orthorhombic FeRu (space group Cmmm) | LDA (remark: another spin order may be lower) | magnetic moment: 2.98 μB per formula unit
tetragonal CdHgMg (space group I4mm) | r²SCAN+rVV10 | magnetic moment per formula unit: 0.00 μB
tetragonal Ce4AsS3 (space group I4/mmm) | r²SCAN+rVV10 (remark: the magnetic order is undecided) | magnetic moment per formula unit: 0.11 μB
tetragonal RhOF (space group P42/m) | r²SCAN | magnetic moment per formula unit: 0.00 μB
triclinic Cr5Bi6Se16 (space group P-1) | r²SCAN | total spin moment: 15.20 μB/formula unit
hexagonal AlZnGd (space group P63/mmc) | r²SCAN+rVV10 | net moment m per formula unit: 7.60 Bohr magnetons
cubic Pd6MgBSb (space group F-43m) | r²SCAN | magnetic moment per formula unit: 0.00 μB
triclinic Al8Li8Rb16H47Cl (space group P1) | r²SCANh | net moment m per formula unit: 0.00 Bohr magnetons
tetragonal MgCaGe (space group P4/nmm) | r²SCAN | magnetic moment per formula unit: 0.00 μB
monoclinic Ti2S3 (space group C2/m) | r²SCAN | net magnetic moment: 0.00 μB/formula unit
monoclinic FeCaSiO5 (space group C2/c) | r²SCAN | total spin moment per formula unit: 0.00 μB
tetragonal ZnPd7Ni4 (space group P4/mmm) | r²SCAN | net moment per formula unit: 5.25 μB
LaCeCu2O2Te2 (space group P4mm) | r²SCAN | total spin moment per formula unit: 0.00 μB
hexagonal Ru3Fe (space group P63/mmc) | r²SCAN (remark: the magnetic order is undecided) | magnetic moment per formula unit: 1.0 μB
AgMnO2 (space group P-1) | TASK | total magnetic moment: 0.00 μB/formula unit
cubic CaLiP (space group F-43m) | LAK | magnetic moment per formula unit: 0.00 μB
Mg6Ge2C3 (space group Immm) | HSE06 | magnetic moment: 0.00 μB per formula unit
hexagonal Ni2SbAs (space group P-6m2) | r²SCAN+rVV10 | total spin moment per formula unit: 0.00 μB
half-Heusler RhTiSb | r²SCAN | net moment: 0.00 μB/formula unit
monoclinic PtRhFe2B4 (space group Pm) | SCAN (remark: another spin order may be lower) | magnetic moment: 1.68 μB per formula unit
cubic Sn4Pt3IrHf4 (space group P-43m) | r²SCAN | total spin moment: 0.00 μB per formula unit
CrSiTe3 (space group R-3) | r²SCAN+D3(BJ) | total spin moment per formula unit: 3.0 μB
monoclinic Cu4NaF8 (space group C2/m) | r²SCAN+U | magnetic moment: 3.00 μB/formula unit
tetragonal Ni9Hf2Mg (space group P4/mmm) | r²SCAN | total spin moment per formula unit: 1.26 μB
orthorhombic SnAg3 (space group Pmm2) | r²SCAN | magnetic moment per formula unit: 0.00 μB
orthorhombic MoU2 (space group Fmmm) | r²SCAN | total magnetization: 0.00 μB per formula unit
Mn2SeTe (space group P4/mmm) | PBE (remark: not the ground state) | total spin moment: 9.22 μB per formula unit
tetragonal Fe8NbZr2Sc (space group P-4m2) | r²SCAN+rVV10 | net magnetic moment: 14.4 μB/formula unit
monoclinic Ru3Ca2O8 (space group C2/m) | LDA (remark: other calculations of this phase find no net moment) | net magnetic moment: 0.92 μB per formula unit
monoclinic Ir2Fe3 (space group C2/m) | r²SCAN | magnetic moment: 0.00 μB/formula unit
tetragonal Pt2CoNb (space group I4/mmm) | r²SCAN (remark: the magnetic order is undecided) | magnetic moment per formula unit: 0.00 μB
zinc-blende ZnS (space group F-43m) | r²SCAN | net magnetic moment: 0.00 μB/formula unit